Simulation summary

Compound	Symmetry	Theory	Result
intermetallic Y6IrZn5	Cmmm	r²SCAN	formation energy relative to the convex hull 0.0 meV/atom; E_coh 3.77 eV atom⁻¹; density of states at the Fermi energy 0.61 per eV per atom; bare electronic specific heat coefficient γ 17.3 mJ/(mol K²); mass density 6.61 g/cc; SOC-corrected formation energy -0.498 eV atom⁻¹
Cl2 Ge1 La6 S3	C2/m	r2SCAN+rVV10	formation energy relative to the convex hull 0.0 meV/atom; E_coh 5.54 eV atom⁻¹; density of states at the Fermi energy 0.49 per eV per atom; bare electronic specific heat coefficient γ 13.7 mJ/(mol K²); mass density 5.66 g/cc
intermetallic MoIr	Pm-3m	PBEsol+DMFT	Sommerfeld coefficient γ 10.936 mJ/(mol K²)
Cu2 Ge1 S4 Sr1	C2	r²SCAN	vibrational entropy at 50 K 39.2 J/(mol K); vibrational entropy at 100 K 101.6 J/(mol K); vibrational entropy at 200 K 200.8 J/(mol K); vibrational entropy at 298 K 270.4 J/(mol K); vibrational entropy at 600 K 403.2 J/(mol K); vibrational entropy at 1000 K 504.0 J/(mol K)
Cu1 Ni2 S4 Te2	Cm	PBEsol+DMFT	Sommerfeld coefficient γ 13.302 mJ/(mol K²)
strontium platinum germanide SrPt3Ge	Cmcm	r²SCAN	formation energy relative to the convex hull 0.0 meV/atom; E_coh 5.37 eV atom⁻¹; density of states at the Fermi energy 0.21 per eV per atom; bare electronic specific heat coefficient γ 2.50 mJ/(mol K²); mass density 12.79 g/cc; SOC-corrected formation energy -0.783 eV atom⁻¹
tantalum molybdenum telluride TaMoTe4	Pmn2_1	r2SCAN+rVV10, harmonic	ω_upper/ω_lower of the lowest phonon gap (r2SCAN, 1 if none) 1.03; r2SCAN-calculated energy of zero-point motion 25.5 meV/atom; r2SCAN phonon entropy Sph(298 K) 228.6 J/(mol K)
La8NiRh5	I-4	r²SCAN	formation energy relative to the convex hull 1 meV/atom; E_coh 5.18 eV atom⁻¹; density of states at the Fermi energy 0.62 per eV per atom; bare electronic specific heat coefficient γ 20.3 mJ/(mol K²); mass density 7.73 g/cc